Simulation summary

Ti3Nb3Ga2 (space group Pmm2) by PET-MAD-S 1.6 (machine-learned potential) -> cell volume (8 atoms) 133.0 Å³, volume per atom 16.63 Å³
Sb₃AsTe₃ (space group No. 166) by r²SCAN -> unit cell volume (hexagonal axes) 1333 Å³, number of formula units Z 6, volume per atom 31.74 Å³
Cs4Na2PAs (space group P-6m2) by PET-OMAD-S (machine-learned potential) -> volume of the unit cell 299.8 Å³, number of atoms in the cell 8
Ag₂WS₄ (space group No. 112) by r²SCAN -> unit cell volume (Z = 2) 407.0 Å³, volume per atom 29.07 Å³
LaSbTe (space group No. 129) by GGA-PBEsol -> unit cell volume 179.9 Å³, number of formula units Z 2
Mg₃VN₃ (space group No. 63) by GGA-PBEsol -> volume of the unit cell 330.7 Å³, number of atoms in the cell 28
matlockite (PbFCl) by SevenNet-l3i5 (machine-learned potential) -> volume of the unit cell 126.7 Å³, number of formula units Z 2
RhCuAl₂ (space group No. 123) by LDA -> conventional cell volume (4 atoms) 51.04 Å³
CaBe(CO₃)₂ (space group No. 5) by HSE -> cell volume 276.0 Å³, number of formula units Z 2, volume per atom 13.80 Å³
B11 ZrAg (space group No. 129) by PET-OMat-S (machine-learned potential) -> unit cell volume (4 atoms) 81.08 Å³
ZnGa₂P₄ (space group No. 4) by r²SCAN -> unit-cell volume 563.6 Å³, number of atoms in the cell 28, volume per atom 20.13 Å³
FeCuSi (space group No. 63) by SevenNet-l3i5 (machine-learned potential) -> unit cell volume 143.7 Å³, number of formula units Z 4, volume per atom 11.98 Å³